Sr8Ga2O (C2/m) | r2SCAN+rVV10 | log moment slope with log volume -0.39 | hydrostatic bulk modulus 19.2 GPa